BaMnSe4Sn2 (space group Cmcm) | r2SCAN+rVV10 (remark: has imaginary modes) | most imaginary phonon frequency -33 cm-1 | highest phonon frequency 242 cm-1 | highest longitudinal phonon frequency at gamma 242 cm-1
Ba5F2N4Zr (space group Amm2) | r²SCAN (remark: has imaginary modes) | most imaginary phonon frequency -34 cm-1 | highest phonon frequency 653 cm-1 | highest longitudinal phonon frequency at gamma 638 cm-1
AgCuSnTe3 (space group P2_1/m) | r2SCAN+rVV10 (remark: has imaginary modes) | most imaginary phonon frequency -12 cm-1 | highest phonon frequency 224 cm-1
Ag2S2SbSe (space group Cmc2_1) | r2SCAN+rVV10 (remark: has imaginary modes) | most imaginary phonon frequency -101 cm-1 | highest phonon frequency 329 cm-1
Ba3F8 (space group Cm) | r²SCAN (remark: has imaginary modes) | most imaginary phonon frequency -25 cm-1 | highest phonon frequency 445 cm-1 | highest longitudinal phonon frequency at gamma 445 cm-1
CaAgBi (space group P63/mmc) | r2SCAN+rVV10 (remark: has imaginary modes) | most imaginary phonon frequency -57 cm-1
Hf3PN6 (space group Cmc21) | r²SCAN (remark: has imaginary modes) | most imaginary phonon frequency -185 cm-1 | highest phonon frequency 981 cm-1
FeO6SbSr2 (space group C2/m) | r2SCAN+U (remark: has imaginary modes) | most imaginary phonon frequency -31 cm-1 | highest phonon frequency 767 cm-1
In2O4W (space group P-3m1) | r2SCAN+U (remark: has imaginary modes) | most imaginary phonon frequency -77 cm-1 | highest phonon frequency 938 cm-1
NbO6Sr2Y (space group Pn-3) | r²SCAN (remark: has imaginary modes) | most imaginary phonon frequency -77 cm-1 | highest phonon frequency 802 cm-1
Gd2Mo3O12 (space group P-42_1m) | r²SCAN (remark: has imaginary modes) | most imaginary phonon frequency -41 cm-1 | highest phonon frequency 1000 cm-1 | highest longitudinal phonon frequency at gamma 998 cm-1
O3RuSr (space group C2/c) | r²SCAN (remark: has imaginary modes) | most imaginary phonon frequency -38 cm-1
SrPt2Sb2 (space group P4/nmm) | r²SCAN (remark: has imaginary modes) | most imaginary phonon frequency -48 cm-1 | highest phonon frequency 187 cm-1
Hg3(PO4)Cl (space group P213) | r²SCAN (remark: has imaginary modes) | most imaginary phonon frequency -10 cm-1 | highest phonon frequency 1048 cm-1 | highest longitudinal phonon frequency at gamma 1048 cm-1
F3ISn2 (space group Cmcm) | r²SCAN (remark: has imaginary modes) | most imaginary phonon frequency -40 cm-1 | highest phonon frequency 421 cm-1 | highest longitudinal phonon frequency at gamma 421 cm-1
LiO6Si2V pyroxene | r2SCAN+U (remark: has imaginary modes) | most imaginary phonon frequency -41 cm-1 | highest phonon frequency 1170 cm-1 | highest longitudinal phonon frequency at gamma 1170 cm-1
O8RbS2Tl (space group R32) | r²SCAN (remark: has imaginary modes) | most imaginary phonon frequency -57 cm-1 | highest phonon frequency 1262 cm-1
AsBCrO (space group Pmc2_1) | r²SCAN (remark: has imaginary modes) | most imaginary phonon frequency -128 cm-1
H2KO4P (space group P-1) | r²SCAN (remark: has imaginary modes) | most imaginary phonon frequency -518 cm-1 | highest phonon frequency 3019 cm-1 | highest longitudinal phonon frequency at gamma 3019 cm-1
Nd3TaO7 (space group Cmcm) | r²SCAN (remark: has imaginary modes) | most imaginary phonon frequency -75 cm-1 | highest phonon frequency 873 cm-1
Sr2Ta2O7 (space group Cmcm) | r²SCAN (remark: has imaginary modes) | most imaginary phonon frequency -71 cm-1 | highest phonon frequency 917 cm-1 | highest longitudinal phonon frequency at gamma 880 cm-1
KMgO9P3 (space group P-6c2) | r²SCAN (remark: has imaginary modes) | most imaginary phonon frequency -26 cm-1 | highest phonon frequency 1355 cm-1
cubic Na3S4Sb | r²SCAN (remark: has imaginary modes) | most imaginary phonon frequency -50 cm-1 | highest phonon frequency 398 cm-1 | highest longitudinal phonon frequency at gamma 398 cm-1
ζ-CoZn13 | r²SCAN (remark: has imaginary modes) | most imaginary phonon frequency -22 cm-1 | highest phonon frequency 269 cm-1
Bi2Ca3O7 (space group Cmc2_1) | r²SCAN (remark: has imaginary modes) | most imaginary phonon frequency -594 cm-1
Cl2Cu3O6Se2 (space group C2/m) | r2SCAN+rVV10 (remark: has imaginary modes) | most imaginary phonon frequency -40 cm-1 | highest phonon frequency 853 cm-1
4Hb-TaSe2 (space group P63/mmc) | r2SCAN+rVV10 (remark: has imaginary modes) | most imaginary phonon frequency -71 cm-1 | highest phonon frequency 273 cm-1
antiferrodistortive O3SrTi | r²SCAN (remark: has imaginary modes) | most imaginary phonon frequency -86 cm-1 | highest phonon frequency 836 cm-1
BaCa2Se4Zn (space group Cmcm) | r2SCAN+rVV10 (remark: has imaginary modes) | most imaginary phonon frequency -28 cm-1 | highest phonon frequency 264 cm-1 | highest longitudinal phonon frequency at gamma 264 cm-1
AsO10V3 (space group P-4m2) | r2SCAN+rVV10 (remark: has imaginary modes) | most imaginary phonon frequency -66 cm-1 | highest phonon frequency 1084 cm-1 | highest longitudinal phonon frequency at gamma 1062 cm-1
CaIrO3-type Al2O3 (space group Cmcm) | r²SCAN (remark: has imaginary modes) | most imaginary phonon frequency -155 cm-1 | highest phonon frequency 918 cm-1 | highest longitudinal phonon frequency at gamma 918 cm-1